r2SCAN+rVV10 run on RbBi3S5 [No. 62] finished: cell volume = 1008 Å³, number of atoms in the cell = 36
r2SCAN run on Cu4Si3 [No. 119] finished: cell volume (154 atoms) = 2174 Å³